First-principles data

Calculations on the (110) surface plane of rock-salt hafnium(III) nitride (Fm-3m, cubic) (slab: large) with BEEF-vdW, on RPBE's structures yield an energy of adsorption Ead of hydrogen at the BEEF-vdW level of -1.25 eV, an energy of adsorption Ead of nitrogen at the BEEF-vdW level of -1.75 eV and a difference in adsorption energies ΔE_ads(H) − ΔE_ads(N) at the BEEF-vdW level of 0.50 eV.